Crystal	Symmetry	Theory	Result
Ag₃₆Tl₇Te₂₂	Fm3̄m	r2SCAN+rVV10	Fermi-level density of states g(E_F) in the presence of SOC 0.21 per eV per atom
Hf6CoRh5	Cmmm	r2SCAN	Fermi-level density of states g(E_F) in the presence of SOC 0.73 per eV per atom; cohesive energy with SOC 6.39 eV/atom